Simulation summary

At the PET-OMat-S+D3(BJ) (machine-learned potential) level, Cs2HfBr5I in I4mm shows a unit cell volume (Z = 2) of 671.8 Å³. At the DFT-PBEsol level, BaSrNF in R3m shows a unit cell volume (hexagonal axes, 12 atoms) of 247.0 Å³ and a volume per atom of 20.59 Å³. According to DFT-PBEsol, Ti6SiGe5 in C2 has a unit cell volume of 370.7 Å³ and a number of atoms in the cell of 24. At the r2SCAN+rVV10 level, barium lead cerium oxide (Ba2PbCeO6) in R-3 shows a unit cell volume (hexagonal axes, Z = 3) of 488.1 Å³.